At the r2SCAN meta-GGA level, a η-carbide-type Ti4Cu2O(1 1 0) slab (terminated by half a layer of Cu, with 2 Ti beneath) shows a work function of 3.68 eV.
At the vdW-DF2 level, a MnPd10(0 0 1) slab (C2/m, #12) (11.8 Å slab) shows a work function of 5.27 eV.
According to r2SCAN meta-GGA, a MgAu2ZnAl(11-20) slab (P3m1, #156) (8.9 Å slab) has a work function of 4.36 eV.
According to r2SCAN+rVV10, the (10-14) surface of YZnGe (P63/mmc) has a work function of 4.02 eV.
At the r2SCAN meta-GGA level, an antiperovskite Ce3AlN(1 1 0) slab (terminated by 2 Ce, with CeAlN beneath) shows a work function of 2.80 eV.
At the r2SCAN+rVV10 level, a La2NiSn4(1 1 0) slab (Amm2, #38) (4.8 Å slab) shows a work function of 3.50 eV.
According to r2SCAN meta-GGA, a HfTa3N6(1 0 -2) slab (P2_1/m, #11) has a work function of 3.64 eV.
At the r2SCAN meta-GGA level, the (10-11) surface of SrRu3O12 (R3c) (ending in O over half a plane of O, O, Ru (out of RuO), O, 2 O, Sr, Ru (out of RuO) and O) shows a work function of 6.13 eV.
At the r2SCAN meta-GGA level, a LaFe4Al8(1 0 1) slab (I4/mmm, #139) (LaFe2Al2-terminated, with Al beneath) shows a work function of 3.38 eV.
According to N12, a Mg2PdSn2(0 0 1) slab (I4_1/amd, #141) (9.8 Å slab) has a work function of 3.65 eV.
At the r2SCAN meta-GGA level, an Y5Rh2In4(1 0 0) slab (Pbam, #55) (Y-terminated, with In beneath) shows a work function of 3.33 eV.
According to r2SCAN meta-GGA, a GdCo2Ga2(1 1 4) slab (I4/mmm, #139) has a work function of 3.49 eV.
According to r2SCAN meta-GGA, a Ti7SiN8(1 0 0) slab (Fm-3m, #225) (Ti3SiN4-terminated, with N beneath) has a work function of 3.05 eV.
At the r2SCAN meta-GGA level, the (111) surface of ScZn3 (Pm-3m) shows a work function of 3.64 eV.
At the r2SCAN meta-GGA level, a HoTl3(1 0 0) slab (Pm-3m, #221) (terminated by 2 Tl, with HoTl beneath) shows a work function of 4.11 eV.
At the SG4 level, the (001) surface of Hf5TaRu6 (Immm) (20.3 Å film) shows a work function of 4.19 eV.
According to r2SCAN meta-GGA, a Ti3N(10-10) slab (R-3c, #167) (5.9 Å slab) has a work function of 3.22 eV.
According to r2SCAN meta-GGA, the (10-17) surface of Nb2W3Mo2 (R-3m) (ending in Nb2W3Mo2 over Nb2W3Mo2) has a work function of 4.59 eV.
At the DFT (PBEsol) level, the (001) surface of LaErIr2 (P4/mmm) shows a work function of 1.96 eV.
At the r2SCAN meta-GGA level, a Ti5Ga4(10-10) slab (P6_3/mcm, #193) (Ti-terminated, with Ti and Ga beneath) shows a work function of 3.92 eV.
According to r2SCAN meta-GGA, the (10-11) surface of Zr2RuAl3 (P63/mmc) (ending in Ru over 2 Al) has a work function of 4.07 eV.
According to HSEsol, a Zr4N5(0 0 1) slab (C2/m, #12) (20.4 Å slab) has a work function of 3.46 eV.
According to r2SCAN meta-GGA, a (001) film of Hf2IrPd (film thickness ~9 Å, plane indexed on the ordered lattice) has a work function of 4.15 eV.
According to r2SCAN+rVV10, a La2SbTe3(1 1 1) slab (P-4m2, #115) has a work function of 4.16 eV.
At the r2SCAN meta-GGA level, a Chevrel-phase YMo6S8(01-12) slab (R-3, #148) (S-terminated, with half a layer of S and Mo beneath) shows a work function of 5.15 eV.
At the DFT-LDA level, an Ir3Ni(1 0 0) slab (I4/mmm, #139) (5.6 Å slab) shows a work function of 5.43 eV.
At the r2SCAN meta-GGA level, the (001) surface of LaMgRh (Pnma) (ending in La over Rh) shows a work function of 2.73 eV.
According to r2SCAN meta-GGA, a TaRuRhZn(1 1 1) slab (F-43m, #216) (Zn-terminated, with Ru beneath) has a work function of 4.57 eV.
At the SCAN+rVV10 level, an Y2PdAuAl4(0 1 0) slab (Amm2, #38) (8.7 Å slab) shows a work function of 4.15 eV.
According to r2SCAN+rVV10, an YbNi2P2(1 0 0) slab (I4/mmm, #139) (9.6 Å slab) has a work function of 4.10 eV.
According to r2SCAN meta-GGA, a HfNi2Pt(0 0 1) slab (P4/mmm, #123) (HfPt-terminated, with 2 Ni beneath) has a work function of 4.44 eV.
At the HSE06 hybrid DFT level, a ZrWGe(0 0 1) slab (Pnma, #62) (12.4 Å slab) shows a work function of 4.29 eV.